Calculated properties

Compound; Space group; Theory; Magnitude of the Cu quadrupole coupling constant [MHz]; Frequency of the uppermost Cu NQR line [MHz]; Vzz at the In nucleus [×10²¹ V/m²]
Ca12Cu6In; Im-3, No. 204; r²SCAN; 17.0; 8.51; 0.00